compound & symmetry & functional & remark & total magnetic moment [μB/formula unit] \\
\hline
Tl2CoF5 & Cmcm & PBE+U & - & 0.00 \\
Cs5PtSb2 & R-3m & r²SCAN+rVV10 & - & 0.98 \\
K3FeAs2O8 & C2/c & PBE+U & another spin order may be lower & 5.00 \\
Hf4NbGa3 & I4/mcm & DFT-r2SCAN & - & 1.45 \\
Dy3RuGa3 & C2/m & DFT-r2SCAN & 4f moments left out & 0.00 \\
Bi2NiMnO6 & R3 & r²SCAN+U & - & 5.0 \\
La24In7GaO48 & Cm & r²SCANh & - & 0.00 \\
YSc2Mg5 & I4/mmm & DFT-r2SCAN & - & 0.65 \\